DFT results

Rb2MgZn2S4 (C2/m) was studied in r2SCAN meta-GGA, where its nearest neighbours (Zn–S) equals 2.28 Å, its nearest neighbours (Mg–S) equals 2.60 Å and its nearest neighbours (Rb–S) equals 3.39 Å.
Sr2NiP2 (C2/m) was studied in r2SCAN meta-GGA, where its states at the Fermi level per eV per atom of its element (Sr 4d) equals 0.19, its states at the Fermi level per eV per atom of its element (Ni 3d) equals 0.87 and its states at the Fermi level per eV per atom of its element (P 3p) equals 0.34.
Within HSE06 hybrid DFT, the (110) surface of InGaSb2 (I-42d) (ending in Sb over InGa, from the bulk band edges) is found to have a surface electron affinity of 4.22 eV.
Within r2SCAN meta-GGA, monoclinic Ba2TiO4 is found to have an electron density of states mass of 1.2 m_e, an effective density of conduction states at 300 K of 3.3e+19 per cm³, a distance to the next conduction band of 0.02 eV, a hole mass of 3.5 m_e, a hole density of states mass of 3.5 m_e and an effective density of valence states at 300 K of 1.7e+20 per cm³.
Within r2SCAN meta-GGA, LaYCu2O2Se2 (P4mm) is found to have a vibrational free energy (50 K) of 36 meV/atom, a vibrational free energy (100 K) of 31 meV/atom, a vibrational free energy (200 K) of 11 meV/atom, a vibrational free energy (298 K) of -19 meV/atom, a vibrational free energy (600 K) of -153 meV/atom and a vibrational free energy (1000 K) of -390 meV/atom.
Within r2SCAN meta-GGA, Zr2Cu3Ga4 (Cmce) is found to have a formation energy of -0.44 eV per atom.
Nb5V5Si6 (Pm) was studied in r2SCAN meta-GGA, where its states at the Fermi level per eV per atom of its element (Nb 4d) equals 0.83, its states at the Fermi level per eV per atom of its element (V 3d) equals 0.85 and its states at the Fermi level per eV per atom of its element (Si 3p) equals 0.076.
a bilayer with WTeS on top of MoSe2 was studied in HSE06 with r²SCAN's spin-orbit shift, where its computed lower sheet's gap equals 1.795 eV and its computed upper sheet's gap equals 1.649 eV.